First-principles data

MnPt2Ga2 (No. 59) by DFT-r2SCAN -> abs(m_spin) on Mn (SOC) 4.00 Bohr magnetons, total spin magnetic moment with spin-orbit coupling 4.23 μB per formula unit